Crystal & Symmetry & Case & Method & Result \\
\hline
aluminium phosphite & #176 & (10$\bar{1}$1) surface plane, H termination above O and AlPO & r2SCAN meta-GGA & occupied surface-state energy relative to the VBM 0.32 eV; mean tensile surface stress (τ$_{11}$ + τ$_{22}$)/2 0.6 N/m \\
MgP2 & P43212 & (101) surface, ending in Mg (out of MgP) over P (out of MgP) and P & r2SCAN meta-GGA & occupied surface-state energy relative to the VBM 0.40 eV; lowest empty surface level below the bottom of the conduction band 0.70 eV; mean tensile surface stress (τ$_{11}$ + τ$_{22}$)/2 0.8 N/m \\